{"formula": "Zn6S5Se", "sg": "No. 5", "case": "neutral S vacancy (site 2 of 3), supercell size: 36 atoms, reference: pure elements", "xc": "PET-OMat-S (machine-learned potential)", "formation energy [eV]": 3.56}
{"formula": "Mg2YPd3", "sg": "No. 123", "case": "neutral Y vacancy, supercell size: 24 atoms, reference: pure elements", "xc": "MACE-MPA-0 (machine-learned potential)", "formation energy [eV]": 2.55}
{"formula": "Cd3InAlO6", "sg": "No. 160", "case": "neutral O vacancy (site 3 of 6), supercell size: 33 atoms, reference: pure elements", "xc": "r²SCAN", "formation energy [eV]": 2.69}
{"formula": "Nb6NiAu", "sg": "Pm-3", "case": "neutral Au vacancy, 32-atom cell, from the pure elements", "xc": "HSE", "remark": "doubtful: it includes the strain energy of another functional's geometry", "formation energy [eV]": 3.55}
{"formula": "Ti5V8", "sg": "No. 166", "case": "neutral O interstitial, in the titanium-rich limit, using a cell of 52 atoms", "xc": "LDA", "remark": "doubtful: it includes the strain energy of another functional's geometry", "formation energy [eV]": -5.79}
{"formula": "KSrRhH6", "sg": "No. 216", "case": "neutral H vacancy, supercell size: 36 atoms, reference: pure elements", "xc": "MS2", "remark": "doubtful: it includes the strain energy of another functional's geometry", "formation energy [eV]": 1.53}
{"formula": "Bi2AsTe", "sg": "No. 166", "case": "neutral As-on-Bi antisite defect, supercell size: 32 atoms, reference: pure elements", "xc": "GGA-PBEsol", "formation energy [eV]": 0.44}
{"formula": "TaTi3C4", "sg": "No. 65", "case": "neutral C vacancy (next to 2 Ta and 4 Ti), supercell size: 32 atoms, reference: pure elements", "xc": "r2SCAN+D3(BJ)-ATM+SOC", "remark": "doubtful: it includes the strain energy of another functional's geometry", "formation energy [eV]": 1.15}